Calculated properties

With r²SCAN+rVV10, we obtain for Rb3Pd2Sc3Se10 in Cm a unit cell volume of 1022 Å³ and a number of formula units Z of 2. With DFT (r2SCAN), we obtain for AsCuO4Pb in #2 a cell volume V of 214.8 Å³ and a number of atoms in the cell of 14. With DFT (r2SCAN), we obtain for KLiPb2Te3 in #160 a volume of the conventional unit cell (hexagonal axes) of 716.7 Å³ and a number of atoms in the cell of 21. Calculations on AlFe2Mn in #139 with PET-OMat-S (machine-learned potential) yield a conventional cell volume of 91.73 Å³ and a number of formula units Z of 2. With MACE-MPA-0 (machine-learned potential), we obtain for Ca2Rh2Zn in C2/c a conventional cell volume (Z = 4) of 421.5 Å³. Calculations on CoTa2O6 in P42/mnm with r²SCAN+rVV10 yield a volume of the conventional unit cell (Z = 2) of 203.8 Å³. Calculations on Te4V2Zn in #12 with HSE12 yield a volume of the conventional unit cell (Z = 2) of 347.8 Å³. Calculations on Cd2SeTe in #166 with r²SCAN+rVV10 yield a cell volume (hexagonal axes) of 300.8 Å³ and a number of formula units Z of 3.